Computed values

Mg3ZnTe4 [P-43m, #215], interstitial Co (Co_{i})
functional: r²SCAN+rVV10
E_bind (single Co interstitial): -2.73 eV
ΔV_rel(Co_i): 7.0 Å³
change in total magnetic moment of the cell on adding one Co atom: 1 μ_B